Crystal, Symmetry, System, Functional, Remark, Result
RhPtCuS4, Imma, hole-type charge carriers, r²SCAN + spin-orbit coupling, "The undoped crystal's own electrons and holes change the coefficient by 10 μV/K or more up to 10¹⁹ per cm³ at 600 K and up to 10²⁰ at 900 K, and the second set's often at heavier doping and lower temperature too. Those values, of which some even have their sign reversed, hang on the gap, and on giving electrons and holes the same relaxation time. r2SCAN usually makes a gap too narrow. HSE06 gives these bands a gap of 1.32 eV", maximum power factor divided by relaxation time at 300 K 32 ×10¹⁰ W/(m K² s); maximum power factor divided by relaxation time at 600 K 42 ×10¹⁰ W/(m K² s); maximum power factor divided by relaxation time at 900 K 49 ×10¹⁰ W/(m K² s)
antiperovskite BiCa3N, -, hole-type charge carriers, r²SCAN + spin-orbit coupling, "The undoped crystal's own electrons and holes change the coefficient by 10 μV/K or more up to 10¹⁸ per cm³ at 600 K and up to 10¹⁹ at 900 K, and the second set's often at heavier doping and lower temperature too. Those values hang on the gap, and on giving electrons and holes the same relaxation time. r2SCAN usually makes a gap too narrow. HSE06 gives these bands a gap of 0.63 eV", maximum power factor divided by relaxation time at 300 K 2.9 ×10¹⁰ W/(m K² s); maximum power factor divided by relaxation time at 600 K 7.7 ×10¹⁰ W/(m K² s); maximum power factor divided by relaxation time at 900 K 14 ×10¹⁰ W/(m K² s)
BaLaAuO3, Cmcm, electrons, r²SCAN + spin-orbit coupling, -, maximum power factor divided by relaxation time at 300 K 11 ×10¹⁰ W/(m K² s); maximum power factor divided by relaxation time at 600 K 21 ×10¹⁰ W/(m K² s); maximum power factor divided by relaxation time at 900 K 29 ×10¹⁰ W/(m K² s)
wurtzite InSb, -, hole-type charge carriers, HSE06 + spin-orbit coupling, -, maximum S²σ/τ at 300 K for abs(S) ≥ 100 μV/K 2.9 ×10¹⁰ W/(m K² s)
CaSr2As2, Ibam, hole-type charge carriers, HSE06 + spin-orbit coupling, -, maximum power factor divided by relaxation time at 300 K 10 ×10¹⁰ W/(m K² s); maximum power factor divided by relaxation time at 600 K 26 ×10¹⁰ W/(m K² s); maximum power factor divided by relaxation time at 900 K 37 ×10¹⁰ W/(m K² s)
SnPO3F, P2_1/c, electron carriers, r²SCAN + spin-orbit coupling, -, maximum power factor divided by relaxation time at 300 K 3.4 ×10¹⁰ W/(m K² s); maximum power factor divided by relaxation time at 600 K 9.4 ×10¹⁰ W/(m K² s); maximum power factor divided by relaxation time at 900 K 16 ×10¹⁰ W/(m K² s)
HfInAgS4, Imma, electron carriers, HSE06 + spin-orbit coupling, -, maximum S²σ/τ at 300 K for abs(S) ≥ 100 μV/K 2.4 ×10¹⁰ W/(m K² s); maximum S²σ/τ at 600 K for abs(S) ≥ 100 μV/K 6.4 ×10¹⁰ W/(m K² s); maximum S²σ/τ at 900 K for abs(S) ≥ 100 μV/K 22 ×10¹⁰ W/(m K² s)
ScTaO4, Pnc2, electrons, HSE06 + spin-orbit coupling, -, maximum power factor divided by relaxation time at 300 K 7.9 ×10¹⁰ W/(m K² s); maximum power factor divided by relaxation time at 600 K 23 ×10¹⁰ W/(m K² s); maximum power factor divided by relaxation time at 900 K 35 ×10¹⁰ W/(m K² s)
AgCuZnSiTe4, I-4, holes, HSE06 + spin-orbit coupling, -, maximum S²σ/τ at 300 K for abs(S) ≥ 100 μV/K 4.8 ×10¹⁰ W/(m K² s); maximum S²σ/τ at 600 K for abs(S) ≥ 100 μV/K 18 ×10¹⁰ W/(m K² s); maximum S²σ/τ at 900 K for abs(S) ≥ 100 μV/K 39 ×10¹⁰ W/(m K² s)
AlScSe3, Ama2, hole-type charge carriers, HSE06 + spin-orbit coupling, -, maximum power factor divided by relaxation time at 300 K 4.9 ×10¹⁰ W/(m K² s); maximum power factor divided by relaxation time at 600 K 10 ×10¹⁰ W/(m K² s); maximum power factor divided by relaxation time at 900 K 16 ×10¹⁰ W/(m K² s)
BaSi4O9, P-6c2, electron carriers, r²SCAN + spin-orbit coupling, -, maximum power factor divided by relaxation time at 300 K 3.4 ×10¹⁰ W/(m K² s); maximum power factor divided by relaxation time at 600 K 10 ×10¹⁰ W/(m K² s); maximum power factor divided by relaxation time at 900 K 21 ×10¹⁰ W/(m K² s)
Bi2OSe2, P4/nmm, holes, r²SCAN + spin-orbit coupling, "The undoped crystal's own electrons and holes change the coefficient by 10 μV/K or more up to 10¹⁹ per cm³ at 600 K and up to 10²⁰ at 900 K, and the second set's often at heavier doping and lower temperature too. Those values, of which some even have their sign reversed, hang on the gap, and on giving electrons and holes the same relaxation time. r2SCAN usually makes a gap too narrow. HSE06 gives these bands a gap of 0.48 eV", maximum S²σ/τ at 300 K for abs(S) ≥ 100 μV/K 12 ×10¹⁰ W/(m K² s); maximum S²σ/τ at 600 K for abs(S) ≥ 100 μV/K 32 ×10¹⁰ W/(m K² s)
ScYN2, R-3m, electron carriers, r²SCAN + spin-orbit coupling, "The undoped crystal's own electrons and holes change the coefficient by 10 μV/K or more up to 10¹⁸ per cm³ at 600 K and up to 10¹⁹ at 900 K, and the second set's often at heavier doping and lower temperature too. Those values hang on the gap, and on giving electrons and holes the same relaxation time. r2SCAN usually makes a gap too narrow. HSE06 gives these bands a gap of 0.94 eV", maximum power factor divided by relaxation time at 300 K 9.8 ×10¹⁰ W/(m K² s); maximum power factor divided by relaxation time at 600 K 26 ×10¹⁰ W/(m K² s); maximum power factor divided by relaxation time at 900 K 47 ×10¹⁰ W/(m K² s)
kukharenkoite-(La) (Ba2LaC3O9F), -, hole-type charge carriers, HSE06 + spin-orbit coupling, -, maximum power factor divided by relaxation time at 300 K 4.5 ×10¹⁰ W/(m K² s); maximum power factor divided by relaxation time at 600 K 8.2 ×10¹⁰ W/(m K² s); maximum power factor divided by relaxation time at 900 K 11 ×10¹⁰ W/(m K² s)
YMgTl, P-62m, holes, HSE06 + spin-orbit coupling, -, maximum power factor divided by relaxation time at 300 K 3.8 ×10¹⁰ W/(m K² s); maximum power factor divided by relaxation time at 600 K 9.2 ×10¹⁰ W/(m K² s); maximum power factor divided by relaxation time at 900 K 15 ×10¹⁰ W/(m K² s)
HfTiO4, I41md, holes, r²SCAN + spin-orbit coupling, -, maximum power factor divided by relaxation time at 300 K 6.0 ×10¹⁰ W/(m K² s); maximum power factor divided by relaxation time at 600 K 16 ×10¹⁰ W/(m K² s); maximum power factor divided by relaxation time at 900 K 30 ×10¹⁰ W/(m K² s)
AlCuTeSe, I2_12_12_1, electron carriers, HSE06 + spin-orbit coupling, -, maximum S²σ/τ at 600 K for abs(S) ≥ 100 μV/K 4.7 ×10¹⁰ W/(m K² s); maximum S²σ/τ at 900 K for abs(S) ≥ 100 μV/K 10 ×10¹⁰ W/(m K² s)
ZnYAsO, P4/nmm, hole-type charge carriers, HSE06 + spin-orbit coupling, -, maximum power factor divided by relaxation time at 300 K 27 ×10¹⁰ W/(m K² s); maximum power factor divided by relaxation time at 600 K 65 ×10¹⁰ W/(m K² s); maximum power factor divided by relaxation time at 900 K 98 ×10¹⁰ W/(m K² s)
NbAg3S4, P-43m, electron carriers, r²SCAN + spin-orbit coupling, -, maximum power factor divided by relaxation time at 300 K 13 ×10¹⁰ W/(m K² s); maximum power factor divided by relaxation time at 600 K 23 ×10¹⁰ W/(m K² s); maximum power factor divided by relaxation time at 900 K 23 ×10¹⁰ W/(m K² s)
AlZn2O2N, Cmc2_1, hole-type charge carriers, HSE06 + spin-orbit coupling, -, maximum power factor divided by relaxation time at 300 K 8.9 ×10¹⁰ W/(m K² s); maximum power factor divided by relaxation time at 600 K 30 ×10¹⁰ W/(m K² s); maximum power factor divided by relaxation time at 900 K 42 ×10¹⁰ W/(m K² s)
AuYbSb, P6_3mc, electron carriers, r²SCAN + spin-orbit coupling, "The undoped crystal's own electrons and holes change the coefficient by 10 μV/K or more up to 10²¹ per cm³ at 300 K, up to 10²¹ at 600 K and up to 10²¹ at 900 K, and the second set's often at heavier doping and lower temperature too. Those values hang on the overlap, and on giving electrons and holes the same relaxation time. r2SCAN can close a real gap", maximum power factor divided by relaxation time at 300 K 21 ×10¹⁰ W/(m K² s); maximum power factor divided by relaxation time at 600 K 61 ×10¹⁰ W/(m K² s); maximum power factor divided by relaxation time at 900 K 97 ×10¹⁰ W/(m K² s)
half-Heusler SnNiTh, -, hole-type charge carriers, HSE06 + spin-orbit coupling, -, maximum power factor divided by relaxation time at 300 K 10 ×10¹⁰ W/(m K² s); maximum power factor divided by relaxation time at 600 K 34 ×10¹⁰ W/(m K² s); maximum power factor divided by relaxation time at 900 K 62 ×10¹⁰ W/(m K² s)
HgZnS2, Cm, holes, HSE06 + spin-orbit coupling, -, maximum power factor divided by relaxation time at 300 K 9.6 ×10¹⁰ W/(m K² s); maximum power factor divided by relaxation time at 600 K 30 ×10¹⁰ W/(m K² s); maximum power factor divided by relaxation time at 900 K 52 ×10¹⁰ W/(m K² s)
GeP2Se6, R3, electron carriers, HSE06 + spin-orbit coupling, -, maximum power factor divided by relaxation time at 300 K 9.2 ×10¹⁰ W/(m K² s); maximum power factor divided by relaxation time at 600 K 20 ×10¹⁰ W/(m K² s); maximum power factor divided by relaxation time at 900 K 25 ×10¹⁰ W/(m K² s)
OsGe2, C2/m, electrons, HSE06 + spin-orbit coupling, -, maximum S²σ/τ at 600 K for abs(S) ≥ 100 μV/K 24 ×10¹⁰ W/(m K² s)
PtSiS, Pca21, electrons, HSE06 + spin-orbit coupling, -, maximum power factor divided by relaxation time at 300 K 8.1 ×10¹⁰ W/(m K² s); maximum power factor divided by relaxation time at 600 K 23 ×10¹⁰ W/(m K² s); maximum power factor divided by relaxation time at 900 K 40 ×10¹⁰ W/(m K² s)
Sr2NF, Fd-3m, holes, r²SCAN + spin-orbit coupling, "The holes are so heavy that they may hop rather than move in bands, which the calculation assumes", maximum power factor divided by relaxation time at 300 K 8.4 ×10¹⁰ W/(m K² s); maximum power factor divided by relaxation time at 600 K 12 ×10¹⁰ W/(m K² s); maximum power factor divided by relaxation time at 900 K 14 ×10¹⁰ W/(m K² s)
Au2BaGeSeS3, P1, hole-type charge carriers, r²SCAN + spin-orbit coupling, "The undoped crystal's own electrons and holes change the coefficient by 10 μV/K or more up to 10¹⁸ per cm³ at 900 K, and the second set's often at heavier doping and lower temperature too. Those values hang on the gap, and on giving electrons and holes the same relaxation time. r2SCAN usually makes a gap too narrow. HSE06 gives these bands a gap of 1.44 eV", maximum power factor divided by relaxation time at 300 K 3.7 ×10¹⁰ W/(m K² s); maximum power factor divided by relaxation time at 600 K 9.6 ×10¹⁰ W/(m K² s); maximum power factor divided by relaxation time at 900 K 16 ×10¹⁰ W/(m K² s)
Pb3Mg3TeO14P2, P321, hole-type charge carriers, HSE06 + spin-orbit coupling, -, maximum power factor divided by relaxation time at 300 K 7.8 ×10¹⁰ W/(m K² s); maximum power factor divided by relaxation time at 600 K 12 ×10¹⁰ W/(m K² s); maximum power factor divided by relaxation time at 900 K 13 ×10¹⁰ W/(m K² s)
AuLaBaTe3, Cmcm, hole-type charge carriers, HSE06 + spin-orbit coupling, -, maximum S²σ/τ at 300 K for abs(S) ≥ 100 μV/K 3.0 ×10¹⁰ W/(m K² s)
CaMg2N2, P-3m1, electrons, r²SCAN + spin-orbit coupling, -, maximum power factor divided by relaxation time at 300 K 13 ×10¹⁰ W/(m K² s); maximum power factor divided by relaxation time at 600 K 41 ×10¹⁰ W/(m K² s); maximum power factor divided by relaxation time at 900 K 73 ×10¹⁰ W/(m K² s)
In2Ba3O5Te, P4/mmm, electron carriers, r²SCAN + spin-orbit coupling, "The undoped crystal's own electrons and holes change the coefficient by 10 μV/K or more up to 10¹⁹ per cm³ at 300 K, up to 10¹⁹ at 600 K and up to 10¹⁹ at 900 K, and the second set's often at heavier doping and lower temperature too. Those values hang on the gap, and on giving electrons and holes the same relaxation time. r2SCAN usually makes a gap too narrow. HSE06 gives these bands a gap of 0.42 eV", maximum S²σ/τ at 300 K for abs(S) ≥ 100 μV/K 1.6 ×10¹⁰ W/(m K² s); maximum S²σ/τ at 600 K for abs(S) ≥ 100 μV/K 4.3 ×10¹⁰ W/(m K² s); maximum S²σ/τ at 900 K for abs(S) ≥ 100 μV/K 7.4 ×10¹⁰ W/(m K² s)